r2SCAN+rVV10 predicts that cadmium arsenide (CdAs2) (Pna2_1, no. 33) (gap: HSE06, wavelength: 589, thickness: 500) has a calculated EP at the smallest direct gap of 1.80 eV. r2SCAN+rVV10 predicts that lithium strontium phosphide (Li4SrP2) (R-3m, no. 166) has a calculated EP at the smallest direct gap of 0.37 eV and a calculated energy of the absorption threshold above the fundamental gap of 1.10 eV. r2SCAN predicts that RbTiIO6 (P312) has a calculated EP at the smallest direct gap of 0.04 eV. r2SCAN predicts that Ge2TeSe (R-3m) (gap: G0W0, wavelength: 1064, thickness: 500) has a calculated EP at the smallest direct gap of 0.12 eV. r2SCAN+rVV10 gives AlPSe4 (I222) a calculated EP at the smallest direct gap of 0.01 eV. r2SCAN predicts that cesium mercury tin fluoride (Cs5Hg6Sn5F29) (P2/m, no. 10) has a calculated EP at the smallest direct gap of 2.61 eV. r2SCAN gives lanthanum indium oxide (LaInO2) (R-3m, no. 166) a calculated EP at the smallest direct gap of 1.58 eV. r2SCAN+rVV10 predicts that Ca3SbP (Pm-3m, no. 221) has a calculated EP at the smallest direct gap of 1.56 eV. r2SCAN+rVV10 predicts that demicheleite-(Cl) (BiSCl) (Pnma) has a calculated EP at the smallest direct gap of 0.00 eV and a calculated energy of the absorption threshold above the fundamental gap of 0.24 eV. r2SCAN predicts that CaSc2O4 (Cmcm) (gap: HSE06, wavelength: 589, thickness: 500) has a calculated EP at the smallest direct gap of 0.00 eV. r2SCAN+rVV10 gives defect chalcopyrite HgAl2Se4 a calculated EP at the smallest direct gap of 6.01 eV. r2SCAN gives wolframite-type ScTaO4 a calculated EP at the smallest direct gap of 0.33 eV. r2SCAN+rVV10 gives potassium calcium arsenide (KCaAs) (P4/nmm, no. 129) a calculated EP at the smallest direct gap of 0.00 eV and a calculated energy of the absorption threshold above the fundamental gap of 0.23 eV. r2SCAN+rVV10 predicts that NaMg2PBr2 (P-3m1, no. 164) (gap: G0W0, wavelength: 589, thickness: 500) has a calculated EP at the smallest direct gap of 4.77 eV. r2SCAN gives CdSiSe3 (I-42d, no. 122) a calculated EP at the smallest direct gap of 8.54 eV. r2SCAN predicts that K6BaS4 (P42/nmc) (gap: HSE06, wavelength: 589, thickness: 500) has a calculated EP at the smallest direct gap of 0.00 eV. r2SCAN+rVV10 gives LiInP2Se6 (P-31c, no. 163) (gap: G0W0, wavelength: 475, thickness: 500) a calculated EP at the smallest direct gap of 0.00 eV. r2SCAN gives CsAsF6 (R-3, no. 148) (gap: HSE06, wavelength: 150, thickness: 500) a calculated EP at the smallest direct gap of 0.00 eV. r2SCAN predicts that KGa2H2Te (Cm, no. 8) has a calculated EP at the smallest direct gap of 11.06 eV and a calculated energy of the absorption threshold above the fundamental gap of 0.02 eV. r2SCAN+rVV10 gives Ca3SbAs (R-3, no. 148) a calculated EP at the smallest direct gap of 2.67 eV and a calculated energy of the absorption threshold above the fundamental gap of 0.14 eV. r2SCAN predicts that Zn2GeSe2S2 (Fmm2, no. 42) has a calculated EP at the smallest direct gap of 5.84 eV. r2SCAN predicts that RbCuO (Cmcm) has a calculated EP at the smallest direct gap of 0.00 eV. r2SCAN gives KICl2 (R-3m) a calculated EP at the smallest direct gap of 0.00 eV. r2SCAN predicts that In2(BF4)F (P-1, no. 2) has a calculated EP at the smallest direct gap of 3.56 eV. r2SCAN predicts that sodium fluoride (Na14F13) (Fm-3m, no. 225) has a calculated EP at the smallest direct gap of 1.06 eV. r2SCAN+rVV10 gives Hf2SeS3 (R-3m, no. 166) a calculated EP at the smallest direct gap of 0.12 eV and a calculated energy of the absorption threshold above the fundamental gap of 0.58 eV. r2SCAN gives sodium silver cadmium selenide (NaAgCdSe2) (P3m1, no. 156) (gap: HSE06, wavelength: 589, thickness: 500) a calculated EP at the smallest direct gap of 1.21 eV. r2SCAN+rVV10 predicts that NbTeI (R3m, no. 160) has a calculated EP at the smallest direct gap of 2.02 eV. r2SCAN+U predicts that potassium copper manganese oxide (KCuMn2O6) (C2/m, no. 12) (gap: HSE06, wavelength: 589, thickness: 500) has a calculated EP at the smallest direct gap of 0.07 eV. r2SCAN+rVV10 gives SbAsP2 (Cm) a calculated EP at the smallest direct gap of 1.05 eV. r2SCAN+rVV10 gives KSi2P3 (C2/c) a calculated EP at the smallest direct gap of 0.00 eV. r2SCAN predicts that SiBr2 (Pnma, no. 62) has a calculated EP at the smallest direct gap of 1.47 eV.